Calculated properties

Within DFT-HSE06, interstitial copper in ε-molybdic anhydride is found to have a transition level above valence band (+3/+2) of 0.06 eV, a transition level below conduction band (+3/+2) of 3.49 eV, a transition level above valence band (+2/+1) of 2.12 eV, a transition level below conduction band (+2/+1) of 1.43 eV, a transition level above valence band (+1/0) of 2.89 eV and a transition level below conduction band (+1/0) of 0.65 eV.
La₂IrGa₃ [Fmmm] was studied in DFT-r2SCAN, where its permittivity at 633 nm (ε1) equals -2.8 and its permittivity at 633 nm (ε2) equals 11.
Ti₃O₂ [R3̄c] was studied in DFT-r2SCAN, where its calculated band gap equals 0.0 eV.
Holes in SrAg2S2 [P-3m1] was studied in r2SCAN with spin–orbit coupling, where its Seebeck coefficient at 900 K (doping 1e+18 per cm³) equals 771 μV/K, its Seebeck coefficient at 900 K (doping 1e+19 per cm³) equals 581 μV/K, its Seebeck coefficient at 900 K (doping 1e+20 per cm³) equals 384 μV/K and its Seebeck coefficient at 900 K (doping 1e+21 per cm³) equals 195 μV/K.
Within DFT-HSE06, Ag2ZrS3 [Cc] is found to have a calculated least direct gap of 1.71 eV and a calculated band gap with spin-orbit coupling of 1.48 eV.
WCrB [Pnma] was studied in DFT-r2SCAN, where its states at the Fermi level equals 0.59 per eV per atom.
Within MACE-MPA-0 (machine-learned potential), AuMg₂GaO₄ [I4̄2m] (remark: without LO-TO splitting) is found to have a highest zone-center phonon of 579 cm-1.
Within DFT-r2SCAN, Ag2Ga2Bi [I4/mmm] is found to have a plasma frequency of 7.55 eV, a rms Fermi velocity of 10.8 ×10⁵ m/s, a resistivity times mean free path of 9.93 ×10⁻¹⁶ Ω m², a lowest plasma frequency of 5.82 eV, a highest plasma frequency of 8.28 eV and a resistivity times mean free path along best axis of 8.55 ×10⁻¹⁶ Ω m².
Within r2SCAN+U, MgCrSF₅ [P1̄] is found to have a bulk over shear modulus of 1.56, a longitudinal sound speed of 5.61 km/s, a transverse sound speed of 3.30 km/s, a mean sound speed of 3.65 km/s, a Debye temperature of 456 K and a minimum lattice thermal conductivity of 1.2 W/(m K).
Te on Al's site in CuAlTe2 [I-42d] (in the growth that favours it most) was studied in r2SCAN+rVV10 with HSE06 band edges, where its formation energy with Fermi level at valence band top (charge +1) equals 1.04 eV, its formation energy with Fermi level at valence band top (charge 0) equals 1.58 eV, its formation energy with Fermi level at valence band top (charge -1) equals 2.58 eV, its formation energy with Fermi level at valence band top (charge -2) equals 4.06 eV and its formation energy with Fermi level at valence band top (charge -3) equals 5.85 eV.
Within DFT-r2SCAN, the (101̄2) facet of Lu₃P₂Se [P3̄m1] is found to have a work function of 3.0 eV.
Sr4Ag3Ge [Pmm2] was studied in DFT-r2SCAN, where its bulk modulus equals 32 GPa.